Computed values

Pt2PdSn in P4/mmm by r²SCAN -> cell volume 64.72 Å³, number of formula units Z 1, volume per atom 16.18 Å³
rhombohedral Cs2Rb2Au7Sn2 in R3m, No. 160 by PBEsol -> cell volume (hexagonal axes) 1177 Å³, number of formula units Z 3
Sr5Mn2N6 in C2/c by r²SCAN -> cell volume (52 atoms) 884.0 Å³
monoclinic MnPt10 in C2/m, No. 12 by PBEsol -> cell volume (Z = 2) 326.3 Å³
rhombohedral In2GaAlO6 in R3, No. 146 by PBEsol -> cell volume (hexagonal axes) 318.2 Å³, number of formula units Z 3
cubic ordered Cd0.25Hg0.75Se in P-43m, No. 215 by PET-MAD-S 1.6 (machine-learned potential) -> cell volume 236.5 Å³, number of atoms in the cell 8
alpha-sodium metavanadate by r2SCAN+U -> cell volume 554.4 Å³, number of formula units Z 8
monoclinic ZrTa5C6 in C2/m, No. 12 by r²SCAN -> cell volume 272.9 Å³, number of atoms in the cell 24, volume per atom 11.37 Å³
cubic CuNi7 in Fm-3m, No. 225 by MACE-MPA-0 (machine-learned potential) -> cell volume 352.8 Å³, number of atoms in the cell 32
hexagonal zinc sulfide (ZnS) in P6_3/mmc, No. 194 by PET-OMat-S (machine-learned potential) -> cell volume (Z = 6) 306.6 Å³, volume per atom 25.55 Å³
rhombohedral antimony trisulfide (Sb2S3) in R-3m, No. 166 by PBE+D3(BJ) -> cell volume (hexagonal axes, 15 atoms) 354.0 Å³, volume per atom 23.60 Å³
rhombohedral aluminum bromide (AlBr3) in R-3, No. 148 by rev-vdW-DF2 -> cell volume (hexagonal axes) 647.5 Å³, number of atoms in the cell 24
Tl in Im-3m by PBE+D3(BJ) -> cell volume 58.94 Å³, number of atoms in the cell 2, volume per atom 29.47 Å³
graphite (carbon) in P6_3/mmc, No. 194 by rev-vdW-DF2 -> cell volume (4 atoms) 34.83 Å³
trigonal SrSnWO6 in P-31c, No. 163 by r²SCAN -> cell volume (Z = 2) 260.8 Å³
Cs2TlGaF6 in Fm-3m by PBE+D3(BJ) -> cell volume 791.5 Å³, number of formula units Z 4
orthorhombic CuSiP2 in Ima2, No. 46 by r²SCAN -> cell volume (Z = 8) 564.2 Å³, volume per atom 17.63 Å³
tetragonal LaPtIn4Ga2 in P4/mmm, No. 123 by PET-OMat-S (machine-learned potential) -> cell volume (Z = 1) 188.0 Å³, volume per atom 23.50 Å³
NbMn2 in P63/mmc by r²SCAN -> cell volume 176.2 Å³, number of formula units Z 4, volume per atom 14.68 Å³
orthorhombic CaPdGa2 in Cmcm, No. 63 by r2SCAN+rVV10 -> cell volume 298.2 Å³, number of formula units Z 4, volume per atom 18.64 Å³
monoclinic HfTi2CrC4 in C2/m, No. 12 by r²SCAN -> cell volume (16 atoms) 167.1 Å³
GdI2Br in C2/m by r2SCAN+rVV10 -> cell volume (16 atoms) 662.1 Å³, volume per atom 41.38 Å³
rhombohedral MgBeSe2 in R-3m, No. 166 by PET-MAD-S 1.6 (machine-learned potential) -> cell volume (hexagonal axes, Z = 3) 212.5 Å³, volume per atom 17.71 Å³
orthorhombic CdZn4S3Te2 in Imm2, No. 44 by AM05 -> cell volume 475.4 Å³, number of formula units Z 2, volume per atom 23.77 Å³
orthorhombic Cu5AuSn2 in Amm2, No. 38 by PET-OMAD-S (machine-learned potential) -> cell volume 235.8 Å³, number of atoms in the cell 16
tetragonal Ti2Ge in I4/mmm, No. 139 by r2SCAN+SOC -> cell volume (Z = 2) 95.21 Å³, volume per atom 15.87 Å³
K5Li3O4 in P-43m by PBEsol -> cell volume 208.3 Å³, number of formula units Z 1
orthorhombic Co2RuNiCu3 in Amm2, No. 38 by PBEsol -> cell volume 313.0 Å³, number of atoms in the cell 28
tetragonal germanium monoxide (GeO) in I4/m, No. 87 by r2SCAN+rVV10 -> cell volume (Z = 8) 268.4 Å³
FeB5Si4 in R3m by PBE -> cell volume (hexagonal axes) 341.4 Å³, number of formula units Z 3
rhombohedral LaThB4C2 in R-3m, No. 166 by PBEsol -> cell volume (hexagonal axes) 887.8 Å³, number of atoms in the cell 72
hexagonal platinum disulfide (PtS2) in P6_3/mmc, No. 194 by rVV10 -> cell volume 115.4 Å³, number of atoms in the cell 6